Simulation summary

When Zn3In5 in Cmmm is calculated with r2SCAN, the width of hyperbolic range is 0.00 eV and the mean interband ε2 from 800 to 2500 nm is 57. When delta-Pd2Al3 is calculated with r2SCAN, the width of hyperbolic range is 0.00 eV and the mean interband ε2 from 800 to 2500 nm is 13. We ran r2SCAN on Ca3LaIn2 in Pmc21 and found that its width of hyperbolic range is 0.00 eV and its mean interband ε2 from 800 to 2500 nm is 32. We ran r2SCAN on La2Au4Ga3Ge in P-4m2 and found that its width of hyperbolic range is 0.00 eV and its mean interband ε2 from 800 to 2500 nm is 31. We ran r2SCAN on La2AuZn3 in Fmmm and found that its width of hyperbolic range is 0.00 eV and its mean interband ε2 from 800 to 2500 nm is 42. We ran r2SCAN on BaCaAg4In2 in R-3m and found that its width of hyperbolic range is 0.00 eV and its mean interband ε2 from 800 to 2500 nm is 27. When Zn4In in Cmcm is calculated with r2SCAN, the width of hyperbolic range is 0.00 eV and the mean interband ε2 from 800 to 2500 nm is 63. When La4Pd2Cu5 in P2/m is calculated with r2SCAN, the width of hyperbolic range is 0.00 eV and the mean interband ε2 from 800 to 2500 nm is 38. When CaY2P in R-3m is calculated with r²SCAN+rVV10, the width of hyperbolic range is 0.00 eV and the mean interband ε2 from 800 to 2500 nm is 22. When CaIrPdGa2 in P4/nmm is calculated with r2SCAN, the width of hyperbolic range is 0.00 eV and the mean interband ε2 from 800 to 2500 nm is 49. When CaY2Pd4Ga2 in C2/m is calculated with r2SCAN, the width of hyperbolic range is 0.00 eV and the mean interband ε2 from 800 to 2500 nm is 42. We ran r2SCAN on ScHf7 in Immm and found that its width of hyperbolic range is 0.00 eV and its mean interband ε2 from 800 to 2500 nm is 46. We ran r2SCAN on Zr2Ir2Ga in Immm and found that its width of hyperbolic range is 0.00 eV and its mean interband ε2 from 800 to 2500 nm is 36. When CaNiAs2 in I4/mmm is calculated with r2SCAN, the width of hyperbolic range is 0.28 eV and the mean interband ε2 from 800 to 2500 nm is 33. When Sc4AsTe4 in C2/m is calculated with r²SCAN+rVV10, the width of hyperbolic range is 0.13 eV and the mean interband ε2 from 800 to 2500 nm is 3.5. We ran r2SCAN on Sr2Pt3Zn4Ga in P-4m2 and found that its width of hyperbolic range is 0.00 eV and its mean interband ε2 from 800 to 2500 nm is 40. We ran r2SCAN on Sr2AgIn6 in C2/m and found that its width of hyperbolic range is 0.00 eV and its mean interband ε2 from 800 to 2500 nm is 46. We ran r2SCAN on LaMg2Ni in Cmcm and found that its width of hyperbolic range is 0.00 eV and its mean interband ε2 from 800 to 2500 nm is 34. When YMg2Pd9 in R-3m is calculated with r2SCAN, the width of hyperbolic range is 0.00 eV and the mean interband ε2 from 800 to 2500 nm is 53. We ran r2SCAN on YRuSi2 in Pnma and found that its width of hyperbolic range is 0.00 eV and its mean interband ε2 from 800 to 2500 nm is 39. We ran r²SCAN+rVV10 on elemental bismuth-II and found that its width of hyperbolic range is 0.00 eV and its mean interband ε2 from 800 to 2500 nm is 20. When AgInGaSn in Pmm2 is calculated with r2SCAN, the width of hyperbolic range is 0.00 eV and the mean interband ε2 from 800 to 2500 nm is 64. We ran r2SCAN on NiRh4ZnIn2 in P4/mmm and found that its width of hyperbolic range is 0.00 eV and its mean interband ε2 from 800 to 2500 nm is 35. When Ba2PdPt3As4 in P-4m2 is calculated with r2SCAN, the width of hyperbolic range is 0.00 eV and the mean interband ε2 from 800 to 2500 nm is 26.